First-principles data

Within r2SCAN + SOC, free holes in As2Se2Te in No. 12 (remark: The undoped crystal's own electrons and holes change the coefficient by 10 μV/K or more up to 10¹⁸ per cm³ at 600 K and up to 10¹⁹ at 900 K, and the second set's often at heavier doping and lower temperature too. Those values, of which some even have their sign reversed, hang on the gap, and on giving electrons and holes the same relaxation time. r2SCAN usually makes a gap too narrow. HSE06 gives these bands a gap of 0.91 eV) is found to have a thermopower at 600 K for a doping level of 1e+18 cm⁻³ of 596 μV K⁻¹, a thermopower at 600 K for a doping level of 1e+19 cm⁻³ of 454 μV K⁻¹, a thermopower at 600 K for a doping level of 1e+20 cm⁻³ of 269 μV K⁻¹ and a thermopower at 600 K for a doping level of 1e+21 cm⁻³ of 119 μV K⁻¹.
Within r2SCAN + SOC, conduction electrons in Al7BN8 in No. 8 is found to have a thermopower at 600 K for a doping level of 1e+18 cm⁻³ of -490 μV K⁻¹, a thermopower at 600 K for a doping level of 1e+19 cm⁻³ of -295 μV K⁻¹ and a thermopower at 600 K for a doping level of 1e+20 cm⁻³ of -125 μV K⁻¹.
Within HSE06 + SOC, conduction electrons in O2Sb in No. 52 is found to have a thermopower at 600 K for a doping level of 1e+18 cm⁻³ of -605 μV K⁻¹, a thermopower at 600 K for a doping level of 1e+19 cm⁻³ of -407 μV K⁻¹, a thermopower at 600 K for a doping level of 1e+20 cm⁻³ of -214 μV K⁻¹ and a thermopower at 600 K for a doping level of 1e+21 cm⁻³ of -62 μV K⁻¹.
Within r2SCAN + SOC, conduction electrons in cubic O7P2Ti in No. 205 is found to have a thermopower at 600 K for a doping level of 1e+18 cm⁻³ of -729 μV K⁻¹, a thermopower at 600 K for a doping level of 1e+19 cm⁻³ of -531 μV K⁻¹, a thermopower at 600 K for a doping level of 1e+20 cm⁻³ of -334 μV K⁻¹ and a thermopower at 600 K for a doping level of 1e+21 cm⁻³ of -146 μV K⁻¹.
Within HSE06 + SOC, electrons in Ca3UO6 in R-3 (remark: The electrons are so heavy that they may hop rather than move in bands, which the calculation assumes) is found to have a thermopower at 600 K for a doping level of 1e+18 cm⁻³ of -808 μV K⁻¹, a thermopower at 600 K for a doping level of 1e+19 cm⁻³ of -609 μV K⁻¹, a thermopower at 600 K for a doping level of 1e+20 cm⁻³ of -410 μV K⁻¹ and a thermopower at 600 K for a doping level of 1e+21 cm⁻³ of -206 μV K⁻¹.
Conduction electrons in AlMgRhTi in No. 216 was studied in HSE06 + SOC, where its thermopower at 600 K for a doping level of 1e+18 cm⁻³ equals -708 μV K⁻¹, its thermopower at 600 K for a doping level of 1e+19 cm⁻³ equals -511 μV K⁻¹, its thermopower at 600 K for a doping level of 1e+20 cm⁻³ equals -315 μV K⁻¹ and its thermopower at 600 K for a doping level of 1e+21 cm⁻³ equals -139 μV K⁻¹.
Free holes in spinel Al2CdS4 was studied in r2SCAN + SOC, where its thermopower at 600 K for a doping level of 1e+18 cm⁻³ equals 756 μV K⁻¹, its thermopower at 600 K for a doping level of 1e+19 cm⁻³ equals 558 μV K⁻¹, its thermopower at 600 K for a doping level of 1e+20 cm⁻³ equals 360 μV K⁻¹ and its thermopower at 600 K for a doping level of 1e+21 cm⁻³ equals 164 μV K⁻¹.
Within HSE06 + SOC, holes in K2MgCl4 in I4/mmm is found to have a thermopower at 600 K for a doping level of 1e+18 cm⁻³ of 790 μV K⁻¹, a thermopower at 600 K for a doping level of 1e+19 cm⁻³ of 592 μV K⁻¹, a thermopower at 600 K for a doping level of 1e+20 cm⁻³ of 395 μV K⁻¹ and a thermopower at 600 K for a doping level of 1e+21 cm⁻³ of 208 μV K⁻¹.